formula; space group; system; theory; remark; result
Cm3Si2S8I; C2/c; -; r2SCAN; -; cell volume per atom 23 Å3/atom
NbAu2Zn3; P4/mmm, #123; -; r2SCAN; -; bulk resistivity × MFP, c direction 10.33 10⁻¹⁶ Ω m²
Zr2PS; R3m, #160; -; r2SCAN; -; "interband ε_2 at 3 eV 5.7; interband ε_2 at 5 eV 9.7"
Co2TaSbO6; P-3, #147; -; r2SCAN+U+rVV10; -; exfoliation energy normalised by in-plane area 18.1 meV/Å^2
GdBiSe3; R3m, #160; -; r2SCAN; -; cell volume per atom 30 Å3/atom
CaLaPt2; Amm2; -; r2SCAN; -; "interband ε_2 at 3 eV 15; interband ε_2 at 5 eV 6.9"
Zn2MnTe3; Cc, #9; -; r2SCAN+rVV10; -; "elastic stiffness constant C44 16.8 GPa; elastic stiffness constant C55 17.0 GPa; elastic stiffness constant C66 21.4 GPa; elastic stiffness constant C15 6.6 GPa; elastic stiffness constant C25 -6.0 GPa; elastic stiffness constant C35 0.2 GPa"
nickel trialuminide (NiAl3); Pmmm, #47; biaxially strained by -0.8% in the (001) plane; EAM (force field); -; "strain energy E_s 0.713 meV per atom; ⟨σ_∥⟩ (tension positive) -1.011 GPa"
CdMgSSe; Pmn21, #31; -; PBEsol; -; static ε_r 8
low quartz (silica); -; defect pair of a Ga atom occupying a Si lattice site and a Hf atom occupying a Si lattice site; HSE06; Ga_Si–Hf_Si(0) has rearranged away from the named sites; E_b ((Ga_Si–Hf_Si)^{0} formed from Ga_Si^{0} + Hf_Si^{0}, energy released on pairing) 0.35 eV
TbNi2B2C; I4/mmm, #139; (001) face, TbC termination above B; r2SCAN; -; vacuum work function 2.9 eV
La2Mg4RhPd; Amm2; -; r2SCAN; -; "ω_p 3.30 eV; RMS Fermi velocity 4.08 ×10⁵ m/s; interconnect figure of merit ρλ 19.5 ×10⁻¹⁶ Ω m²; ω_p,min 2.46 eV; maximum plasma frequency 3.98 eV; ρλ product along the best axis 13.4 ×10⁻¹⁶ Ω m²"
Fe5B3; I4/mcm, #140; (110) face, 2 Fe termination above Fe2B2; r2SCAN; -; vacuum work function 4.3 eV
PaO(AsO4); C2/c, #15; -; r2SCAN; -; "modulus of rigidity (G) 27.0 GPa; Young's modulus 65.9 GPa; transverse contraction ratio 0.22; density 5.46 g/cm³; bulk modulus 16.4 GPa; universal elastic anisotropy index 8.9"
RaLaBr5; C2/c, #15; -; r2SCAN+rVV10; -; "electric field gradient V_zz at Ra 8.56 ×10²¹ V/m²; EFG asymmetry (Ra) 0.23; electric field gradient V_zz at La 6.82 ×10²¹ V/m²; EFG asymmetry (La) 0.66; size of the La NMR quadrupolar coupling C_Q 34.0 MHz; highest pure quadrupole resonance frequency of lanthanum 6.95 MHz"
aluminum antimonate (AlSbO4); Cmmm, #65; for T = 300 K; r2SCAN; -; "median velocity of phonons carrying heat along the best-conducting direction 4.3 km/s; median relaxation time τ of the heat carriers in the direction of maximum thermal conductivity 9.9 ps"
SrAl2As2O7; R32; -; r2SCAN; -; gravimetric heat capacity at constant volume (298 K) 0.534 J/g·K
BaSr3Nb4O12; P4/mmm; -; r2SCAN; -; "elastic stiffness constant C11 288 GPa; elastic stiffness constant C12 143 GPa; elastic stiffness constant C13 105 GPa; elastic stiffness constant C33 363 GPa; elastic stiffness constant C44 72.9 GPa; elastic stiffness constant C66 125 GPa"
ScRhIn2; Cmcm, #63; -; r2SCAN; -; "unscreened free-carrier plasma energy ħω_p 4.32 eV; lowest unscreened intraband plasma energy over electric-field directions 4.04 eV; lowest-energy plasmon 12.40 eV; solar absorptivity of the opaque material 44 %; daylight transmittance of a 10 nm film 19 %; hyperbolic window width 0.00 eV"
La4Mg3Zn; P4/mmm, #123; -; r2SCAN; -; "modulus of rigidity (G) 20.7 GPa; Young's modulus 52.5 GPa; transverse contraction ratio 0.26; density 4.78 g/cm³; bulk modulus 37.1 GPa; universal elastic anisotropy index 2.8"
K3Pm3US8; R-3m, #166; -; r2SCAN+rVV10; -; "minimum U–S interatomic distance 2.73 Å; minimum Pm–S interatomic distance 2.83 Å; minimum K–S interatomic distance 3.20 Å"
Mg6PdIn5; Cmmm, #65; -; r2SCAN; -; "unscreened free-carrier plasma energy ħω_p 7.13 eV; lowest unscreened intraband plasma energy over electric-field directions 6.61 eV; lowest-energy plasmon 11.95 eV; localized surface plasmon resonance quality factor −ε_1/ε_2 at 633 nm 0.90; solar absorptivity of the opaque material 19 %; daylight transmittance of a 10 nm film 16 %"
CsRb2MgBr5; Immm, #71; -; r2SCAN; -; "lowest Γ-point phonon frequency excluding acoustic modes (imaginary reported as negative) 39.29 cm⁻¹; relative permittivity ε_r (electronic contribution, averaged over directions) 2.655; isotropically averaged refractive index n(λ → ∞) 1.629"
BiFeCr2O8; C2/m, #12; -; r2SCAN+U; -; electron effective mass 1.80 mₑ
Rb2KHgF6; P-1, #2; -; r2SCAN; -; "number of 2p electrons per fluorine atom in filled states 5.7; normalized first moment of the occupied F 2p projected density of states about the VBM -2.14 eV"
Sc6In2GaS3; C2/m, #12; -; PBEsol; -; calculated energy gap 0.0 eV
Co63Cr20Zr17 amorphous alloy; -; -; r2SCAN; a learned potential made the glass; "density 7.910 g/cm³; per-atom formation energy 0.113 eV per atom"
MgMn6GaGe5; Cm, #8; -; r2SCAN; -; DOS at the Fermi level 0.33 per eV per atom
In3Al3P2As4; P3m1, #156; -; r2SCAN; -; directional harmonic mean hole mass ⟨1/m_h*⟩⁻¹ 0.215 mₑ
Hf5ZrO2; C2; -; PBEsol; -; cell volume per atom 17 Å3/atom
C30H28N2O4; P-1, #2; -; r2SCAN+rVV10; -; hole effective mass along the a axis 3.2 mₑ
CdZnSe2; R3m; -; HSE06 + spin-orbit coupling; -; 900 K thermoelectric power (TEP) without doping -648 μV K⁻¹